First-principles data

Q: What does RPBE give for cristobalite-type BPO₄ (space group I4̄, no. 82)?
A: The cell volume is 136.4 Å³ and the number of formula units Z is 2.

Task: estimate the PBEsol result for GaAl₃PSb₃ (space group Cm, no. 8).
Answer: cell volume 427.4 Å³ and number of formula units Z 2

Q: What does rev-vdW-DF2 give for alpha-Co₂Si?
A: The cell volume is 125.9 Å³ and the number of formula units Z is 4.

Task: estimate the PET-MAD-S 1.6 (machine-learned potential) result for K₂CdSiTe₄ (space group I4̄2m, no. 121).
Answer: cell volume 532.1 Å³ and number of atoms in the cell 16

Task: estimate the PBEsol result for GaAl3O6 (space group R3).
Answer: cell volume (hexagonal axes, 30 atoms) 265.8 Å³

Task: estimate the r²SCAN+U result for TiVO4 (space group C2/m).
Answer: cell volume 279.6 Å³ and number of atoms in the cell 24

Task: estimate the PBEsol result for TiSn₂ (space group I4/mcm, no. 140).
Answer: cell volume 257.9 Å³, number of atoms in the cell 12 and volume per atom 21.49 Å³

Q: What does PBE+D3(BJ) give for chalcopyrite LiInTe₂ (space group I4̄2d, no. 122)?
A: The cell volume is 512.5 Å³ and the number of atoms in the cell is 16.